r²SCAN gives La₁₂Ni₆Ga [Im3̄] an interband ε_2 at 0.5 eV of 79, an interband ε_2 at 0.75 eV of 64, an interband ε_2 at 1 eV of 54, an interband ε_2 at 1.25 eV of 40, an interband ε_2 at 1.5 eV of 26 and an interband ε_2 at 2 eV of 17.